Computed values

Task: estimate the r²SCAN+rVV10 result for C16H8N2 in P-1.
Answer: average partial charge on carbon by Bader partitioning 0.12 e, average partial charge on hydrogen by Bader partitioning 0.08 e and average partial charge on nitrogen by Bader partitioning -1.27 e

Task: estimate the r2SCAN meta-GGA result for LaMgAuGe2 in I-4m2.
Answer: cell volume per atom 21.2 Å³/atom

Task: estimate the the bands' velocities (r²SCAN, with PBEsol's spin-orbit correction) result for Ta5Ge3 in I4/mcm.
Answer: ħω_p (r2SCAN, incl. any SOC correction) 3.59 eV

Task: estimate the r²SCAN with HSE06 band edges result for La incorporated on the Ba sublattice (LaBa) in Ba2BN2F in Pnma (4c position, (x, y, z) = (0.03, 0.25, 0.17), growth chemical potentials minimizing the defect's E_form).
Answer: defect formation energy at mid-gap -0.58 eV

Q: What does r²SCAN + SOC give for MnRh3In2 in P-3m1?
A: The spin-only saturation magnetization μ₀M_s is 0.58 T.

Task: estimate the r2SCAN meta-GGA result for ZnHfTeO6 in P-31c.
Answer: band-gap shift per unit pressure 39.3 meV/GPa, calculated dE_g/d ln V -5.02 eV, calculated dE_g^dir/d ln V -4.41 eV and bulk modulus under hydrostatic loading 128 GPa

Task: estimate the HSE06 hybrid DFT result for YZnSn2 in P4/nmm ((001) biaxial strain, ε = -0.5%).
Answer: electronic DOS in a window of about ±0.2 eV centered on the Fermi energy 0.362 states/eV per atom, strain-induced change in total energy 0.455 meV atom⁻¹ and average in-plane stress (tensile positive) -0.551 GPa

Task: estimate the r2SCAN meta-GGA result for MoGaB in Cmcm.
Answer: average partial charge on molybdenum by Bader partitioning 0.59 e, average partial charge on gallium by Bader partitioning 0.06 e and average partial charge on boron by Bader partitioning -0.65 e

Q: What does PBE0 give for an O interstitial (O_i) in ferroelectric orthorhombic HfO2?
A: The metastable charge-state transition level (0/+) referenced to the VBM is 1.16 eV, the metastable charge-state transition level (-/0) referenced to the VBM is 3.29 eV and the metastable charge-state transition level (2-/-) referenced to the VBM is 2.22 eV.

Q: What does r2SCAN meta-GGA give for YbFe4Al8 in I4/mmm?
A: The real part of the dielectric constant at a wavelength of 633 nm is 1.2 and the imaginary relative permittivity (2nk) at 633 nm is 15.

Task: estimate the r2SCAN meta-GGA result for Bi2TiO5 in Cmc21.
Answer: distance between the nearest titanium and oxygen atoms 1.79 Å and distance between the nearest bismuth and oxygen atoms 2.15 Å

Q: What does r2SCAN meta-GGA give for Nb2NiRuSn2 in I-42d (calculated at 600 K)?
A: The phonon thermal conductivity is 6.5 W/mK, the κL (isotopically pure) is 6.5 W/mK, the κ_lat (grain size 100 nm) is 4.5 W/mK, the lattice thermal diffusivity αL is 3.0 mm²/s, the CV per unit volume is 2.18 MJ/(m³ K) and the specific-heat-weighted anharmonic phonon linewidth in percent of frequency is 1.3.

Q: What does r2SCAN meta-GGA give for Sr3Pd7B2 in R-3m?
A: The EFG Vzz (B) is -0.47 ×10²¹ V/m², the ηQ(B) is 0.00, the magnitude of the B quadrupole coupling constant is 0.463 MHz and the highest B NQR frequency is 0.232 MHz.

Q: What does r²SCAN+rVV10 give for C7H8ClNO3S in Cc?
A: The average electron effective mass is 4.10 m_0.

Task: estimate the r2SCAN meta-GGA result for ordered Mg0.2Zn0.8O in Immm (remark: doubtful).
Answer: hole effective mass mh* harmonically averaged over directions 1.037 m_0

Task: estimate the r²SCAN+rVV10 result for SrSe3 in P-421m.
Answer: formation energy -1.16 eV per atom

Task: estimate the r2SCAN meta-GGA result for Nb3Co8Pt in P3m1.
Answer: DOS at the Fermi level 0.95 per eV per atom

Task: estimate the r²SCAN+rVV10 with HSE06 band edges result for Br on S's site in Ta2Sb2S7 in Imm2 (site 4d at 0 0.39 0.58, in the growth that favours it most) (remark: further charges may be stable).
Answer: defect formation energy at mid-gap 1.28 eV

Task: estimate the r2SCAN meta-GGA result for epsilon-Cu3Sb.
Answer: hyperbolic window width 0.00 eV and interband ε2 averaged over 800–2500 nm 44

Task: estimate the mBEEF result for VSe in Cmcm.
Answer: magnetic moment 0.00 μB/atom

Task: estimate the r2SCAN meta-GGA result for BaPd2SnSb in P4/nmm.
Answer: average partial charge on barium by Bader partitioning 1.30 e, average partial charge on palladium by Bader partitioning -0.71 e, average partial charge on tin by Bader partitioning 0.19 e and average partial charge on antimony by Bader partitioning -0.07 e

Task: estimate the a model fitted to full electron-phonon transport (PBEsol, on bands fitted to HSE06's, with spin-orbit coupling) result for BePo in F-43m.
Answer: optimal orientation-averaged p-type S²σ from a model fitted to full e-ph matrix elements 36 μW/(cm K²)

Q: What does r2SCAN meta-GGA give for Ni13Al2Te5 in I4/m?
A: The bulk modulus is 31 GPa.

Task: estimate the r2SCAN meta-GGA result for Ca2Au3As in Fmmm.
Answer: absorptive part of the interband relative permittivity at 0.5 eV 25, absorptive part of the interband relative permittivity at 0.75 eV 15, absorptive part of the interband relative permittivity at 1 eV 22, absorptive part of the interband relative permittivity at 1.25 eV 30, absorptive part of the interband relative permittivity at 1.5 eV 20 and absorptive part of the interband relative permittivity at 2 eV 13